Simulation summary

RuBaP (#129) was studied in MACE-MPA-0 (machine-learned potential), where its unit cell volume (Z = 2) equals 161.7 Å³. Sn2Rh3Y (#191) was studied in DFT-r2SCAN, where its volume of the conventional unit cell (Z = 1) equals 116.0 Å³ and its volume per atom equals 19.33 Å³. Ba5Pd4S (P-4m2) was studied in DFT-r2SCAN, where its cell volume equals 316.5 Å³ and its number of atoms in the cell equals 10. Within DFT-PBEsol, Ta2N (#164) is found to have a unit cell volume (Z = 1) of 39.66 Å³.